Calculated properties

[r2SCAN] Al5Pt2Ba (space group #71): unscreened Drude plasma frequency ħω_p = 4.77 eV, lowest bare plasma energy over all polarisations = 3.96 eV, lowest plasmon energy ħω_pl = 13.15 eV, localized surface plasmon resonance quality factor −ε1/ε2 at 633 nm = 0.33, αs (opaque sample) = 41 %, T_lum (film thickness 10 nm) = 31 %
[r2SCAN+rVV10] La4GeS3 (space group R-3m): unscreened Drude plasma frequency ħω_p = 3.02 eV, lowest bare plasma energy over all polarisations = 2.38 eV, lowest plasmon energy ħω_pl = 11.75 eV, αs (opaque sample) = 57 %, T_lum (film thickness 10 nm) = 55 %, bandwidth of hyperbolic dispersion = 0.07 eV
[r2SCAN] AgPd2Zr2 (space group #127): unscreened Drude plasma frequency ħω_p = 3.66 eV, lowest bare plasma energy over all polarisations = 3.51 eV, lowest plasmon energy ħω_pl = 11.49 eV, αs (opaque sample) = 44 %, T_lum (film thickness 10 nm) = 26 %, bandwidth of hyperbolic dispersion = 0.00 eV
[r2SCAN] Zn9Cu2Zr3 (space group #71): unscreened Drude plasma frequency ħω_p = 3.44 eV, lowest bare plasma energy over all polarisations = 2.73 eV, lowest plasmon energy ħω_pl = 14.08 eV, localized surface plasmon resonance quality factor −ε1/ε2 at 633 nm = 0.14, αs (opaque sample) = 42 %, T_lum (film thickness 10 nm) = 27 %